Task: estimate the r²SCAN result for CoCuFeN4NiSr2 (P-1).
Answer: density ρ 4.98 g/cc, E_hull (compound itself excluded from the hull) 121 meV atom⁻¹ and cohesive energy Ec 4.39 eV per atom

Task: estimate the r²SCAN result for a slab model of the (100) surface of AuFe2Rh (film thickness ca. 8 Å, Miller indices {110} referred to the underlying tetragonal lattice).
Answer: electron work function 4.73 eV